First-principles data

Crystal; Symmetry; Method; Result
Zr2VN2; C2/m; PET-MAD-S 1.6 (machine-learned potential); "cell volume V (20 atoms) 257.0 Å³; volume per atom 12.85 Å³"
HfZr4O10; I4/m; PBEsol; "cell volume V 323.8 Å³; number of formula units Z 2"
Al1 Ga4 In2 P7; No. 160; r2SCAN; "cell volume V (hexagonal axes) 916.1 Å³; number of formula units Z 3"
IrPtSn2; P-3m1; r2SCAN; cell volume V (4 atoms) 79.40 Å³
Al3 Cu2 Rh1; No. 123; MACE-MPA-0 (machine-learned potential); "cell volume V (6 atoms) 79.28 Å³; volume per atom 13.21 Å³"
SmVO4 (samarium vanadate); No. 14; r2SCAN; "cell volume V 310.8 Å³; number of formula units Z 4"
cubic SbNa3; No. 225; MACE-MPA-0 (machine-learned potential); cell volume V (Z = 4) 420.0 Å³
B4 Si1; No. 166; r2SCAN; "cell volume V (hexagonal axes) 418.4 Å³; number of atoms in the cell 45"
Al4 Ga2 P3 Sb3; No. 6; PBEsol; cell volume V (Z = 1) 292.5 Å³
gersdorffite (nickel arsenic sulfide); No. 198; r2SCAN; cell volume V (Z = 4) 182.9 Å³
Pt1 Sc1 Sn1; No. 186; MACE-MPA-0 (machine-learned potential); "cell volume V 126.0 Å³; number of formula units Z 2"
WN; P63/mmc; SevenNet-0 (machine-learned potential); "cell volume V 82.81 Å³; number of atoms in the cell 8"
Ag; Fm-3m; PET-OMat-S (machine-learned potential); "cell volume V 71.45 Å³; number of atoms in the cell 4; volume per atom 17.86 Å³"
Ba1 Pd1 Zn1; No. 194; r2SCAN; "cell volume V 159.2 Å³; number of atoms in the cell 6"
Al1 Au1 Ta1; No. 194; r2SCAN-L; cell volume V (Z = 2) 100.1 Å³
Mg1 Pb2 S5 Sn2; No. 160; PET-OMat-S (machine-learned potential); "cell volume V (hexagonal axes) 729.7 Å³; number of atoms in the cell 30; volume per atom 24.32 Å³"
N2 Te1 Zr2; No. 164; r2SCAN; "cell volume V (Z = 1) 83.95 Å³; volume per atom 16.79 Å³"
O5 Sb1 Ta1; No. 107; PBE; "cell volume V 263.4 Å³; number of atoms in the cell 14; volume per atom 18.81 Å³"
Ag12AuV11F72; P2/m; r2SCAN; cell volume V (96 atoms) 1423 Å³
HoAgSe2; I41md; r2SCAN; "cell volume V 390.7 Å³; number of atoms in the cell 16; volume per atom 24.42 Å³"
beta-ruthenium tetraphosphide; No. 2; PBE0; cell volume V (Z = 3) 230.5 Å³
Ag3 Y2; No. 139; PBEsol; cell volume V (Z = 2) 215.5 Å³
millerite (NiS); R3m; AM05; "cell volume V (hexagonal axes) 237.1 Å³; number of formula units Z 9; volume per atom 13.17 Å³"
rhombohedral Al4C3; R-3m; r2SCAN; "cell volume V (hexagonal axes) 240.6 Å³; number of formula units Z 3"